Simulation summary

With r²SCAN, we obtain for V6Cr2Ga [C2/m] an electric field gradient V$_{zz}$ at Cr of 3.29 ×10²¹ V/m², a quadrupole asymmetry parameter for chromium of 0.86, an abs(C$_{Q}$) for Cr of 11.9 MHz, a highest Cr NQR frequency of 6.65 MHz, an electric field gradient V$_{zz}$ at Ga of 1.76 ×10²¹ V/m² and a quadrupole asymmetry parameter for gallium of 0.27.
Calculations on Ta6C3N [R3] with r²SCAN yield an electric field gradient V$_{zz}$ at N of 0.00 ×10²¹ V/m².